First-principles data

Calculations on gallium replacing germanium at the interface between NiGe(101) and Ge(111) (1.79×10¹⁴ cm⁻²) with HSE06 (remark: a coarse k-mesh; an idealized interface; the same calculation in r2SCAN failed its lab check) yield a shift of the electron barrier (doped less clean) of 0.13 eV. With r²SCAN, we obtain for recoil-free γ-ray resonance absorption by iridium-193 in MgIr (Pm-3m) an isomer shift against Ir metal (Ir) of -0.19 mm/s and a quadrupole splitting (Ir) of 0.00 mm/s.